Simulation summary

| Compound | Space group | Functional | Remark | Result |
|---|---|---|---|---|
| Ca2AgF6 | P42/mnm, tetragonal | r2SCAN | - | mean spins with what they induce (Ag) 1 μB |
| CrSiTe3 | R-3 | r2SCAN+rVV10 | - | mean spins with what they induce (Cr) 3 μB |
| CuMn2(AsO4)2 | P-1, triclinic | r2SCAN+U | - | mean spins with what they induce (Cu) 1 μB; mean spins with what they induce (Mn) 5 μB |
| Y2FeSi4 | Amm2, orthorhombic | r2SCAN | - | mean spins with what they induce (Fe) 1.53 μB |
| VCrMn2 | P4/mmm, tetragonal | r2SCAN | - | mean spins with what they induce (V) 2.52 μB; mean spins with what they induce (Cr) 3.19 μB; mean spins with what they induce (Mn) 3.33 μB |
| La2FeIrSi4 | Amm2, orthorhombic | r2SCAN | The state that began with all its spins parallel has lost its moments, and lies 47 meV per spin above this order in r2SCAN, which is far less than parallel spins do in the model. So its spins don't follow the model, and none of these values can be relied on | mean spins with what they induce (Fe) 1.15 μB |
| Nb2Co2In | Cmmm | r2SCAN | - | mean spins with what they induce (Co) 0.82 μB |
| KBe2CrF8 | R-3, rhombohedral | r2SCAN+U | - | mean spins with what they induce (Cr) 3 μB |
| Rb2AgHgF6 | Fm-3m, cubic | r2SCAN | - | mean spins with what they induce (Ag) 0.72 μB |
| jamesonite Pb4FeSb6S14 | - | r2SCAN | - | mean spins with what they induce (Fe) 4 μB |
| YCo3B2 | P6/mmm, hexagonal | r2SCAN | The state that began with all its spins parallel has moments of quite other sizes, and lies 16 meV per spin above this order in r2SCAN, which is far less than in the model. So its spins don't follow the model, and none of these values can be relied on | mean spins with what they induce (Co) 0.42 μB |
| Ba2Cu(BO3)2 | C2/m | r2SCAN+U | - | mean spins with what they induce (Cu) 1 μB |